Task: estimate the r2SCAN result for SrAg2SnF8 (No. 10).
Answer: average second-order on-site IFC of Ag atoms 57 N/m, average second-order on-site IFC of Sr atoms 102 N/m, average second-order on-site IFC of Sn atoms 519 N/m and average second-order on-site IFC of F atoms 108 N/m

Q: What does r2SCAN give for SrS2 (I4/mcm)?
A: The average second-order on-site IFC of Sr atoms is 79 N/m and the average second-order on-site IFC of S atoms is 122 N/m.